Computed values

Within G₀W₀@r2SCAN (with r2SCAN's spin-orbit coupling added), Ge2TeS [P21/m] is found to have a computed direct QP gap (G₀W₀+SOC) of 1.14 eV and a computed G0W0+SOC direct–fundamental gap difference of 0.21 eV.
Ca6Bi2S9 [No. 164] was studied in G₀W₀@r2SCAN (with r2SCAN's spin-orbit coupling added), where its computed direct QP gap (G₀W₀+SOC) equals 1.72 eV and its computed G0W0+SOC direct–fundamental gap difference equals 0.01 eV.
NaSb [No. 14] was studied in G₀W₀@r2SCAN (with r2SCAN's spin-orbit coupling added), where its computed direct QP gap (G₀W₀+SOC) equals 1.29 eV and its computed G0W0+SOC direct–fundamental gap difference equals 0.18 eV.
Bi2OSe2 [No. 129] was studied in G₀W₀@r2SCAN (with r2SCAN's spin-orbit coupling added), where its computed direct QP gap (G₀W₀+SOC) equals 0.66 eV and its computed G0W0+SOC direct–fundamental gap difference equals 0.00 eV.